DFT results

Y<sub>2</sub>MgSe<sub>4</sub> (Fd-3m) by AMSET without the carriers' screening of phonons (r2SCAN's bands fitted to HSE06's, with spin-orbit coupling) => POP share of the total electron scattering rate at 600 K (pure crystal) 99 %, best-to-worst-axis S²σ ratio at 600 K from AMSET, at the electron concentration that maximizes the best-axis S²σ 1.0, maximum n-type power factor along the best axis at 600 K (AMSET) 2.6 μW/(cm K²), electron conductivity σ<sub>n</sub> at 600 K (10¹⁹ electrons/cm³, AMSET) 27 S/cm, electron drift mobility μ computed using AMSET at a carrier density of 10¹⁹ cm⁻³ and 600 K 17 cm²/(V s)
Ce<sub>2</sub>CdN<sub>2</sub>Se<sub>2</sub> (P4<sub>2</sub>/nmc) by AMSET without the carriers' screening of phonons (r2SCAN's bands fitted to HSE06's, with spin-orbit coupling) => POP share of the total electron scattering rate at 600 K (pure crystal) 88 %, best-to-worst-axis S²σ ratio at 600 K from AMSET, at the electron concentration that maximizes the best-axis S²σ 9.5, maximum n-type power factor along the best axis at 600 K (AMSET) 1.8 μW/(cm K²), electron conductivity σ<sub>n</sub> at 600 K (10¹⁹ electrons/cm³, AMSET) 0.00 S/cm, electron drift mobility μ computed using AMSET at a carrier density of 10¹⁹ cm⁻³ and 600 K 0.0 cm²/(V s)